Tl₂AuF₈ (space group C2/m) / HSE / calculated band gap: 1.29 eV
RhTaO₄ (space group I4₁md) / HSE / calculated band gap: 2.73 eV
SeO₂ (selenium(IV) oxide) (space group P2₁2₁2₁), external pressure of 1 GPa / r2SCAN+D3(BJ) / calculated band gap: 3.80 eV
SrGaTaO₅ (space group C2/c) / M05-2X / calculated band gap: 8.71 eV
Mg₂Mn₃O₇ (space group P1̄) / r²SCAN / calculated band gap: 0.61 eV
InP5 (space group Pmc21) / HSE / calculated band gap: 0.91 eV
CdZn₅S₄Se₂ (space group P3m1), under +6.75% shear between [0001] and [112̄0] / DD-PBE0 / calculated band gap: 2.57 eV
AgBrF₅ (space group P1̄) / r2SCAN+rVV10 / calculated band gap: 0.81 eV
Ca₂PtN₂ (space group I4/mmm) / HSE / calculated band gap: 1.01 eV
Pd₃AuBi₈ (space group R3̄) / r2SCAN+rVV10 / calculated band gap: 0.00 eV
CaSn2Te3 (space group P-3m1), (11-20) surface, 11.1 Å film / SOGGA / calculated band gap: 0.40 eV
RuRh, (10-11) film, about 9 Å thick ({20-21} on the underlying hexagonal axes), with Pt for the outermost Rh / HISS / calculated band gap: 0.00 eV